First-principles data

Sr7Ru2O12 (P21212); r²SCAN; cell volume V (Z = 2) 630.8 Å³; volume per atom 15.02 Å³
monoclinic Ca8Mg8SbO4(AsO4)7F8 (C2); r2SCANh; unit cell volume 1562 Å³; number of atoms in the cell 128
BaTl2S4 (Cccm); PBEsol; volume of the unit cell (Z = 4) 785.9 Å³
trigonal GaScN2 (P3m1); r²SCAN; unit-cell volume 51.88 Å³; number of formula units Z 1
monoclinic C5H4N4O (C2/c); r2SCAN+rVV10; unit cell volume 1073 Å³; number of atoms in the cell 112
rhombohedral LaBiO2 (R-3m); MACE-MPA-0 (machine-learned potential); unit cell volume (hexagonal axes) 253.5 Å³; number of formula units Z 3; volume per atom 21.12 Å³
tetragonal Pt2AuCu5 (I4/mmm); PBEsol; volume of the unit cell (Z = 2) 209.6 Å³; volume per atom 13.10 Å³
Zr2MnFeSi2 (Pmc21); r²SCAN; cell volume V (12 atoms) 188.6 Å³; volume per atom 15.72 Å³
monoclinic Pb2STe (C2/m); HSE06; unit-cell volume 485.5 Å³; number of formula units Z 4
NiO (Fm-3m); r²SCAN (remark: not the ground state; doubtful); conventional cell volume 73.78 Å³; number of formula units Z 4; volume per atom 9.223 Å³
orthorhombic Na2CrSiO5 (Pmmn); PBE+U; unit-cell volume 216.9 Å³; number of formula units Z 2
monoclinic CaH4I2O10·4H2O (C2/c); r2SCAN+rVV10; cell volume V 1060 Å³; number of formula units Z 4
monoclinic La6In3PSe2 (C2/m); PBEsol; unit cell volume (24 atoms) 723.7 Å³
cubic Na3Sb; r²SCAN; unit cell volume 412.0 Å³; number of atoms in the cell 16
Ca2HfTiO6 (I4/m); HSE06; unit cell volume 239.5 Å³; number of formula units Z 2; volume per atom 11.98 Å³
monoclinic Na3AcSc2Te6 (C2/m); r2SCAN+rVV10; cell volume 747.4 Å³; number of atoms in the cell 24
wurtzite ZnSe (P63mc); SevenNet-0 (machine-learned potential); conventional cell volume 94.80 Å³; number of formula units Z 2
cubic Sr3Ni4In4 (I-43m); LDA; cell volume (22 atoms) 464.4 Å³
orthorhombic Ta2O5 (Pmmn); PBEsol; unit cell volume (Z = 2) 193.8 Å³
BGaAs2 (P-4m2); PET-OMAD-S (machine-learned potential); volume of the conventional unit cell (4 atoms) 71.21 Å³
half-Heusler TiIrAs; PBE; volume of the conventional unit cell (Z = 4) 209.5 Å³; volume per atom 17.46 Å³
cubic Tl3VSe4 (I-43m); rVV10; unit-cell volume (Z = 2) 481.2 Å³; volume per atom 30.07 Å³
trigonal HfMo2N3 (P-3m1); PBEsol; unit cell volume (Z = 1) 62.25 Å³; volume per atom 10.37 Å³
trigonal PbZrP2O8 (P-3m1); LDA; cell volume V 164.0 Å³; number of atoms in the cell 12; volume per atom 13.67 Å³
monoclinic Ga3AlNAs3 (Pm); GFN1-xTB (tight binding); unit cell volume 162.3 Å³; number of atoms in the cell 8
orthorhombic LiNCO (Cmcm); r2SCAN+D3(BJ); unit cell volume 160.9 Å³; number of atoms in the cell 16; volume per atom 10.06 Å³
monoclinic RhIrZn2 (Cm); r²SCAN; cell volume 109.7 Å³; number of atoms in the cell 8
orthorhombic LaNi2BiC (Cmcm); PBEsol; volume of the unit cell 349.5 Å³; number of formula units Z 4
HgF2 (Fm-3m); HSE06; unit-cell volume 172.3 Å³; number of formula units Z 4; volume per atom 14.36 Å³
PtPdAgGa (P4mm); LDA; unit cell volume (Z = 1) 58.21 Å³; volume per atom 14.55 Å³
tetragonal Mo2Ge3 (I4/mmm); r2SCAN+SOC; cell volume (Z = 2) 150.9 Å³; volume per atom 15.09 Å³
rhombohedral ScInN2 (R-3m); MACE-MPA-0 (machine-learned potential); cell volume V (hexagonal axes) 295.6 Å³; number of formula units Z 6; volume per atom 12.32 Å³